Calculated properties

* Rb3Cu2PdCl9 in P-3m1: r2SCAN meta-GGA energy above the convex hull 7 meV per atom, crystal binding energy relative to isolated atoms 3.08 eV atom⁻¹, density of states at the Fermi level 0.16 per eV per atom, bare Sommerfeld coefficient 5.7 mJ/(mol K²), theoretical density 3.84 g/cc
* Ti5B2As in I4/mcm, #140: r2SCAN meta-GGA energy above the convex hull 57 meV per atom, crystal binding energy relative to isolated atoms 5.61 eV atom⁻¹, density of states at the Fermi level 0.86 per eV per atom, bare Sommerfeld coefficient 16.16 mJ/(mol K²), theoretical density 5.19 g/cc